According to rVV10, TaTi2Se6 in C2/m has a conventional cell volume of 408.4 Å³, a number of formula units Z of 2 and a volume per atom of 22.69 Å³.
According to PBEsol, LiMg3Hf4Co6 in Pm has a unit cell volume of 215.3 Å³, a number of formula units Z of 1 and a volume per atom of 15.38 Å³.
According to PBEsol, magnesium bismuthide in Pn-3m has a cell volume (10 atoms) of 308.8 Å³.
According to r2SCAN, Ca8Rh2Ge in Cm has a conventional cell volume of 652.5 Å³ and a number of atoms in the cell of 22.
At the HSE06 level, tephroite (manganese orthosilicate) shows a unit cell volume of 325.1 Å³, a number of formula units Z of 4 and a volume per atom of 11.61 Å³.
According to PBE, titanium dioxide in P6222 has a unit cell volume (Z = 3) of 180.1 Å³ and a volume per atom of 20.01 Å³.
According to r2SCAN+rVV10, RhIr(CN)4 in I4/m has a volume of the conventional unit cell (20 atoms) of 287.2 Å³.
According to r2SCAN, WPt2 in Cmcm has a unit-cell volume (12 atoms) of 182.5 Å³.
At the vdW-DF2 level, HgMoF6 in Fm-3m shows a conventional cell volume of 1086 Å³ and a number of formula units Z of 4.
According to r2SCAN+D3(BJ)-ATM, V3Al4 in Immm has a unit cell volume (14 atoms) of 198.2 Å³.
At the HSE06 level, Cu2GaBTe3Se in P1 shows a cell volume (Z = 1) of 186.3 Å³ and a volume per atom of 23.28 Å³.
According to r2SCAN, MgAs4O8 in P-1 (remark: doubtful: two programs disagree under PBEsol) has a unit cell volume of 188.6 Å³ and a number of formula units Z of 1.